the 2D heterostructure phosphorene/MoTe2 was studied in r2SCAN+rVV10 with HSE06 band edges (remark: this method failed a lab check: barrier for holes), where its hole barrier from the lower sheet into the upper equals 0.236 eV.
Within HSE06 hybrid DFT, Ag3HfBr2F6 (C2/m) is found to have a sizes of the largest moments within atomic spheres (Ag) of 0.38 μB and a sizes of the largest moments within atomic spheres (Br) of 0.14 μB.
Within HSE06+D3, orthorhombic Lu1 Ni1 (Pnma) is found to have a lattice constant a of 6.551 Å, a lattice constant b of 4.208 Å and a lattice constant c of 5.141 Å.
Within r2SCAN meta-GGA, tetragonal ordered LiAgAuIn0.5Al0.5 (P-4m2) is found to have a field gradient Vzz (Ag) of 1.04 ×10²¹ V/m², a field gradient Vzz (In) of -1.73 ×10²¹ V/m², a field gradient's asymmetry (In) of 0.00, a quadrupole coupling size (In) of 32.2 MHz and a highest NQR line (In) of 5.37 MHz.
hexagonal Cl1 La3 N2 (P6_3/mmc) was studied in r2SCAN meta-GGA, where its resistivity times mean free path along worst axis equals 363 ×10⁻¹⁶ Ω m².
Within r2SCAN+rVV10, amorphous 51.7Ta2O5·20.7Al2O3·27.6GeO2 (remark: a learned potential made the glass; this method failed its lab check; its conductivities tend to be low) is found to have a Allen-Feldman thermal conductivity (100 K) of 0.358 W/(m K), a Allen-Feldman thermal conductivity (150 K) of 0.487 W/(m K), a Allen-Feldman thermal conductivity (200 K) of 0.580 W/(m K), a Allen-Feldman thermal conductivity (250 K) of 0.649 W/(m K), a Allen-Feldman thermal conductivity (400 K) of 0.771 W/(m K) and a Allen-Feldman thermal conductivity (500 K) of 0.812 W/(m K).
Within r2SCAN meta-GGA, MgCr4Se8 (F-43m) (at 600 K) is found to have a frequency below which heat is carried (50%) of 32 cm-1 and a frequency below which heat is carried (90%) of 84 cm-1.
triclinic Ca2 Co1 Ir1 O6 (P-1) was studied in r2SCAN+U, where its field gradient Vzz (Ca) equals -2.86 ×10²¹ V/m², its field gradient's asymmetry (Ca) equals 0.48, its quadrupole coupling size (Ca) equals 2.82 MHz, its highest NQR line (Ca) equals 0.590 MHz, its field gradient Vzz (Co) equals 9.15 ×10²¹ V/m² and its field gradient's asymmetry (Co) equals 0.30.
Within HSE06 hybrid DFT, tetragonal Li1 O6 Os1 W1 (P4_2nm) is found to have a calculated band gap of 1.9 eV.
Within r2SCAN+rVV10, hexagonal As1 K2 Na1 (P6_3/mmc) is found to have a quadrupole coupling size (Na) of 5.01 MHz, a highest NQR line (Na) of 2.50 MHz, a field gradient Vzz (As) of 0.34 ×10²¹ V/m², a field gradient's asymmetry (As) of 0.00, a quadrupole coupling size (As) of 2.53 MHz and a highest NQR line (As) of 1.27 MHz.
Mg5Hf9N14 (C2/m) was studied in r2SCAN meta-GGA, where its least plasma energy over polarisations equals 4.10 eV, its ratio of the second-greatest to the greatest of the three principal plasma energies equals 0.95, its share of sunlight that a flat surface absorbs equals 50 %, its transmittance of daylight through a film 200 nm thick equals 19 %, its plasmonic quality −ε1/ε2 at 555 nm equals 0.00 and its reflectance at 555 nm equals 5 %.
Within r2SCAN+rVV10, Na2CdPuSe4 (P2/m) is found to have an electron density of states mass of 8.5 m_e, an effective density of conduction states at 300 K of 6.2e+20 per cm³, a distance to the next conduction band of its spin of 0.00 eV, a hole mass of 1.1 m_e, a hole density of states mass of 1.5 m_e and an effective density of valence states at 300 K of 4.5e+19 per cm³.